When barium tellurate (BaTeO₄) (space group P2₁/c) is calculated with r2SCAN, the volume of the unit cell is 407.1 Å³, the number of atoms in the cell is 24 and the volume per atom is 16.96 Å³.

We ran r2SCAN on K₂AgP (space group Cmcm) and found that its volume of the conventional unit cell is 449.4 Å³ and its number of atoms in the cell is 16.

We ran r2SCAN+rVV10 on Zr₃I₅Cl (space group P2₁/m) and found that its unit cell volume (18 atoms) is 556.9 Å³.

When Ti₂NbAlB₈ (space group P6/mmm) is calculated with r2SCAN, the volume of the unit cell (Z = 1) is 104.3 Å³.

When Ag₂MgZn₃ (space group Cmcm) is calculated with r2SCAN, the unit cell volume is 386.7 Å³ and the number of formula units Z is 4.

When Al₄As₃Sb (space group Pmm2) is calculated with GFN1-xTB (tight binding), the cell volume (8 atoms) is 180.1 Å³.

We ran r2SCAN on Fe₅Pd (space group F4̄3m) and found that its unit cell volume is 308.6 Å³ and its number of formula units Z is 4.

When manganese gallate (MnGa₂O₄) (space group C2/m) is calculated with PET-OMat-S (machine-learned potential) (remark: not the ground state), the unit cell volume (14 atoms) is 158.0 Å³.

When Nb4GaB (space group P4/mcc) is calculated with r2SCAN, the unit cell volume (Z = 2) is 184.7 Å³.

When GaAl₂P₂As (space group Imm2) is calculated with PBE, the unit-cell volume (Z = 2) is 262.7 Å³ and the volume per atom is 21.89 Å³.

We ran PET-MAD-S 1.6 (machine-learned potential) on TiAl (space group I41/amd) and found that its conventional cell volume is 131.0 Å³ and its number of atoms in the cell is 8.

We ran SevenNet-0 (machine-learned potential) on WMo₆ (space group R3̄) and found that its volume of the unit cell (hexagonal axes) is 335.2 Å³ and its number of formula units Z is 3.